Crystal; Symmetry; Method; Orbital-resolved DOS at E_F for Sc 3d (eV⁻¹ per Sc atom); Orbital-resolved DOS at E_F for Ga 4s (eV⁻¹ per Ga atom); Orbital-resolved DOS at E_F for Ga 4p (eV⁻¹ per Ga atom); Orbital-resolved DOS at E_F for N 2p (eV⁻¹ per N atom)
Sc₂MgGaN; P4/mmm; r2SCAN meta-GGA; 0.16; 0.001; 0.035; 0.007